DFT results

[GW (G₀W₀@PBE)] C8H8N2O2 (C2/c, monoclinic), under 1.5 GPa pressure: calculated minimum direct band gap = 4.112 eV
[r2SCAN meta-GGA] NaScS2 (R-3m), at 600 K: lattice contribution to the thermal conductivity parallel to a = 3.6 W/(m K), lattice thermal conductivity along the b axis = 3.6 W/(m K), LTC along the c-axis = 1.5 W/(m K)
[r2SCAN meta-GGA] Sr6CaZr(BO3)6 (R-3, rhombohedral): average volume per atom = 13 Å^3/atom
[r2SCAN meta-GGA] Nb5Mo (P-3m1, trigonal): ρ = 8.844 g/cm3, average nearest-neighbor distance ⟨d_NN⟩ = 2.820 angstrom, unit-cell edge length a = 4.624 angstrom, length of lattice vector c = 5.683 angstrom, mean first-shell distance at the Nb site = 2.998 angstrom
[the study of adsorption in HSE06+D4 (starting from r²SCAN+rVV10's structures)] Li2Pt2In (R-3m, rhombohedral), (0001) surface plane: ΔE_O* (HSE06+D4) = 0.36 eV, CO adsorption energy (HSE06+D4) = -1.73 eV, E_ads(O) − E_ads(CO) (HSE06+D4) = 2.08 eV
[r²SCAN+rVV10] PaHBr2 (R3m, rhombohedral): 6d-projected electron count per Pa site in the occupied bands = 2.1, centroid of the occupied Pa 6d PDOS (E_F = 0) = -5.21 eV, 5f-projected electron count per Pa site in the occupied bands = 2.0, centroid of the occupied Pa 5f PDOS (E_F = 0) = -1.11 eV, 1s-projected electron count per H site in the occupied bands = 1.0, centroid of the occupied H 1s PDOS (E_F = 0) = -5.50 eV
[r2SCAN meta-GGA] SrCa5O6 (C2/m): B/G = 1.47, v_l = 7.59 km/s, S-wave velocity V_S = 4.54 km/s, average sound speed v_avg = 5.02 km/s, θ_Debye = 615 K, minimum phonon thermal conductivity = 1.6 W/(m K)
[r²SCAN with HSE06 band edges] wollastonite-2M (calcium metasilicate), Li incorporated on the Ca sublattice (LiCa), site multiplicity 4, Wyckoff letter e, coordinates 0.03 0.12 0.25 (remark: further charges may be stable): no. of unpaired electrons for defect charge 0 = 1, no. of unpaired electrons for defect charge -1 = 0.00
[DD-RSH-CAM] InAsS3 (Pnma, orthorhombic), Se incorporated on the As sublattice (SeAs): (1+/0) CTL above the VBM = 0.90 eV, (1+/0) CTL below the CBM = 0.98 eV, (0/1−) CTL above the VBM = 1.03 eV, (0/1−) CTL below the CBM = 0.85 eV
[r²SCAN+rVV10] NiSc7Br12 (R-3, rhombohedral): B/G = 1.46, v_l = 3.79 km/s, S-wave velocity V_S = 2.27 km/s, average sound speed v_avg = 2.51 km/s, θ_Debye = 253 K, minimum phonon thermal conductivity = 0.53 W/(m K)
[r2SCAN meta-GGA] MoCr4 (I4/m, tetragonal) (remark: metallic, and in good metals electrons carry most of the heat): B/G = 1.09, v_l = 6.06 km/s, S-wave velocity V_S = 3.89 km/s, average sound speed v_avg = 4.27 km/s, θ_Debye = 535 K, minimum phonon thermal conductivity = 1.4 W/(m K)
[r2SCAN meta-GGA] Hf2Mn3Ir (R-3m, rhombohedral): stiffness matrix element C11 = 237 GPa, stiffness matrix element C12 = 85.9 GPa, stiffness matrix element C13 = 80.0 GPa, stiffness matrix element C33 = 294 GPa, stiffness matrix element C44 = 103 GPa, stiffness matrix element C14 = 16.9 GPa
[r2SCAN meta-GGA] Ce2AuSi3 (P-6m2, hexagonal): average Bader charge of Ce = 1.51 e, average Bader charge of Au = -1.57 e, average Bader charge of Si = -0.49 e
[r2SCAN meta-GGA] BaCd2F7 (I4/mmm, tetragonal): magnetization M = 0.1 Bohr magnetons per atom
[r2SCAN meta-GGA] Sr3YAg4 (P4/mmm, tetragonal): average Bader charge of Sr = 1.28 e, average Bader charge of Y = 1.60 e, average Bader charge of Ag = -1.36 e
[r²SCAN+U] SrCoO3 (strontium cobaltite) (Cmc21, orthorhombic): K_0 = 128 GPa